{"compound": "cubic NiAs", "space_group": "F-43m, no. 216", "method": "revPBE", "volume of the unit cell [Å³]": 152.7, "number of atoms in the cell": 8}
{"compound": "hexagonal LiAuAl", "space_group": "P63/mmc, no. 194", "method": "r2SCAN", "unit cell volume [Å³]": 94.14, "number of atoms in the cell": 6, "volume per atom [Å³]": 15.69}
{"compound": "MgHfNiRh", "space_group": "F-43m", "method": "r2SCAN", "unit cell volume (16 atoms) [Å³]": 245.9}
{"compound": "ε-TaN", "space_group": "P-62m, no. 189", "method": "rev-vdW-DF2", "conventional cell volume [Å³]": 67.79, "number of formula units Z": 3}
{"compound": "L11 PtPd", "space_group": "R-3m", "method": "BEEF-vdW", "volume of the conventional unit cell (hexagonal axes) [Å³]": 94.57, "number of atoms in the cell": 6}
{"compound": "hexagonal Ni2Ge", "space_group": "P63/mmc, no. 194", "method": "optB88-vdW", "unit cell volume (6 atoms) [Å³]": 72.74}
{"compound": "LaBi3O4Te2", "space_group": "C2/m", "method": "r²SCAN+D4", "volume of the conventional unit cell [Å³]": 824.4, "number of atoms in the cell": 40}
{"compound": "tetragonal TiIr2Zn", "space_group": "P4/mmm, no. 123", "method": "r2SCAN", "volume of the conventional unit cell [Å³]": 56.64, "number of formula units Z": 1}
{"compound": "trigonal TaMoCo8Al2", "space_group": "P3m1, no. 156", "method": "SevenNet-l3i5 (machine-learned potential)", "conventional cell volume [Å³]": 146.6, "number of formula units Z": 1}
{"compound": "Cs6RbKCu4P4", "space_group": "Cm", "method": "PBEsol", "volume of the unit cell [Å³]": 967.4, "number of formula units Z": 2}
{"compound": "rhombohedral WNbMo3", "space_group": "R3m, no. 160", "method": "OFR2", "unit cell volume (hexagonal axes) [Å³]": 238.2, "number of atoms in the cell": 15}
{"compound": "orthorhombic RbCeCdS3", "space_group": "Cmcm, no. 63", "method": "r²SCAN+rVV10", "unit cell volume [Å³]": 680.4, "number of formula units Z": 4, "volume per atom [Å³]": 28.35}
{"compound": "NaCl", "method": "PET-MAD-S 1.6 (machine-learned potential)", "unit cell volume [Å³]": 175.9, "number of formula units Z": 4}
{"compound": "monoclinic Bi3SbS4Te2", "space_group": "Cm, no. 8", "method": "rVV10", "unit-cell volume [Å³]": 582.7, "number of atoms in the cell": 20}
{"compound": "tetragonal CaMnO3", "space_group": "I4/mcm, no. 140", "method": "PET-OMat-S (machine-learned potential)", "unit cell volume (Z = 4) [Å³]": 216.5, "volume per atom [Å³]": 10.83}
{"compound": "delta-Pd2Al3", "space_group": "P-3m1", "method": "EAM (force field)", "cell volume [Å³]": 88.53, "number of atoms in the cell": 5, "volume per atom [Å³]": 17.71}
{"compound": "Sr2NCl", "space_group": "R-3m", "method": "PET-MAD-S 1.6 (machine-learned potential)", "cell volume V (hexagonal axes) [Å³]": 278.4, "number of atoms in the cell": 12}
{"compound": "monoclinic Mo3W3Pt2", "space_group": "C2, no. 5", "method": "PBEsol", "cell volume [Å³]": 246.4, "number of formula units Z": 2, "volume per atom [Å³]": 15.40}
{"compound": "monoclinic K2WO4", "space_group": "C2/m, no. 12", "method": "r²SCAN+U", "unit cell volume [Å³]": 512.1, "number of formula units Z": 4}
{"compound": "cubic MgLu2Zn", "space_group": "Fm-3m, no. 225", "method": "MS0", "volume of the conventional unit cell [Å³]": 358.2, "number of formula units Z": 4}
{"compound": "tetragonal Mo2RhAl", "space_group": "P4/mmm, no. 123", "method": "MACE-MPA-0 (machine-learned potential)", "unit cell volume (Z = 1) [Å³]": 59.77, "volume per atom [Å³]": 14.94}
{"compound": "orthorhombic Sr3Ge4", "space_group": "Immm, no. 71", "method": "r2SCAN", "cell volume V [Å³]": 382.6, "number of formula units Z": 2}
{"compound": "KF", "space_group": "Fm-3m", "method": "r2SCAN", "volume of the unit cell (Z = 4) [Å³]": 150.0, "volume per atom [Å³]": 18.75}
{"compound": "CsCl-type LiPb", "method": "PBE", "volume of the conventional unit cell (Z = 1) [Å³]": 45.73}